DFT (r2SCAN) predicts that monoclinic Ba4SbICl4 in Cm has a direction-averaged n(0) of 1.966.